r²SCAN+rVV10 run on Y₈GaSb₃Te₄ (R3̄m) finished: elastic constant C11 = 114 GPa, elastic constant C12 = 33.1 GPa, elastic constant C13 = 44.8 GPa, elastic constant C33 = 98.1 GPa, elastic constant C44 = 53.1 GPa, elastic constant C14 = -18.4 GPa
DFT-r2SCAN run on La2MgPtO6 (R-3) finished: elastic constant C15 = 14.1 GPa
DFT-r2SCAN run on YbAuIn₂ (Cmcm) finished: elastic constant C11 = 118 GPa, elastic constant C12 = 43.8 GPa, elastic constant C13 = 65.4 GPa, elastic constant C22 = 127 GPa, elastic constant C23 = 42.1 GPa, elastic constant C33 = 94.1 GPa
r²SCAN+U run on Cu₂Mn(PO₄)₂ (P1) finished: elastic constant C11 = 163 GPa, elastic constant C12 = 63.8 GPa, elastic constant C13 = 66.6 GPa, elastic constant C22 = 121 GPa, elastic constant C23 = 65.8 GPa, elastic constant C33 = 175 GPa
DFT-r2SCAN run on Ge3Si13 (P1) finished: elastic constant C44 = 68.8 GPa, elastic constant C55 = 62.0 GPa, elastic constant C66 = 68.8 GPa, elastic constant C14 = -3.3 GPa, elastic constant C15 = -12.4 GPa, elastic constant C16 = -4.9 GPa
r²SCAN+U run on U₂(C₂O₄)F₆·2H₂O (C2/c) finished: elastic constant C46 = 4.8 GPa
r²SCAN+rVV10 run on YPo (Fm3̄m) finished: elastic constant C11 = 150 GPa, elastic constant C12 = 14.4 GPa, elastic constant C44 = 2.4 GPa
DFT-r2SCAN run on clinoenstatite-type magnesium metagermanate finished: elastic constant C11 = 230 GPa, elastic constant C12 = 76.3 GPa, elastic constant C13 = 74.0 GPa, elastic constant C22 = 200 GPa, elastic constant C23 = 91.1 GPa, elastic constant C33 = 267 GPa
DFT-r2SCAN run on ZrTiFe (Imma) finished: elastic constant C44 = 61.9 GPa, elastic constant C55 = 35.1 GPa, elastic constant C66 = 54.9 GPa
DFT-r2SCAN run on Y₂Cu₃Zn (Cm) finished: elastic constant C44 = 22.0 GPa, elastic constant C55 = 27.0 GPa, elastic constant C66 = 22.7 GPa, elastic constant C15 = 5.3 GPa, elastic constant C25 = 12.4 GPa, elastic constant C35 = -1.7 GPa
DFT-r2SCAN run on TiTa₆Mo₂ (C2/m) finished: elastic constant C44 = 54.4 GPa, elastic constant C55 = 74.5 GPa, elastic constant C66 = 70.4 GPa, elastic constant C15 = 1.9 GPa, elastic constant C25 = -0.8 GPa, elastic constant C35 = -6.5 GPa
r²SCAN+rVV10 run on AsS2 (P-1) finished: elastic constant C24 = 1.3 GPa, elastic constant C25 = -1.1 GPa, elastic constant C26 = -2.7 GPa, elastic constant C34 = 7.9 GPa, elastic constant C35 = 8.7 GPa, elastic constant C36 = 7.3 GPa